Calculated properties

formula, space group, system, method, transition level above valence band (+1/-1) [eV], transition level below conduction band (+1/-1) [eV]
Ca4P6O19, P-1, "Cl on O's site, site 2i at 0.18 0.97 0.44", DFT-HSE06, 4.68, 2.76